DFT results

According to r2SCAN, KSrTiNbO6 (R3m) has a cell volume V (hexagonal axes) of 374.4 Å³ and a number of formula units Z of 3.

According to r2SCAN+D3(BJ), ScAsS3 (P21/m) has a cell volume V (Z = 2) of 213.2 Å³.

According to MACE-MPA-0+D3(BJ) (machine-learned potential), Be2HgZnTeSe3 (Cm) has a cell volume V (32 atoms) of 719.5 Å³.

According to PBE, wurtzite cadmium telluride has a cell volume V (4 atoms) of 143.6 Å³.

According to PBEsol, Ge5SSe2Te2 (R3m) has a cell volume V (hexagonal axes, 30 atoms) of 689.3 Å³.

According to r2SCAN, AgHgVO4 (Pnma) has a cell volume V of 399.0 Å³, a number of atoms in the cell of 28 and a volume per atom of 14.25 Å³.

According to SevenNet-0 (machine-learned potential), Ni2CoAl3 (Cmmm) has a cell volume V (Z = 2) of 142.6 Å³.

At the PBE+U level, Ba5Ni2CrO10 (I4/mmm) shows a cell volume V (36 atoms) of 582.8 Å³ and a volume per atom of 16.19 Å³.